orthorhombic Mg₁₁Pd₄Pt₉ in Cmmm, orthorhombic / r²SCAN / ΔE_hull: 53 meV/atom / crystal binding energy relative to isolated atoms: 4.38 eV atom⁻¹ / electronic DOS g(EF): 0.22 per eV per atom / bare linear specific-heat coefficient γb: 12.2 mJ/(mol K²) / volumetric mass density: 10.86 g/cm³ / formation energy E_f calculated with spin–orbit coupling (SOC): -0.748 eV atom⁻¹
tetragonal Rh₂AuGe in P4/mmm, tetragonal / r²SCAN / ΔE_hull: 96 meV/atom / crystal binding energy relative to isolated atoms: 4.80 eV atom⁻¹ / electronic DOS g(EF): 0.52 per eV per atom / bare linear specific-heat coefficient γb: 4.88 mJ/(mol K²) / volumetric mass density: 13.35 g/cm³ / formation energy E_f calculated with spin–orbit coupling (SOC): -0.255 eV atom⁻¹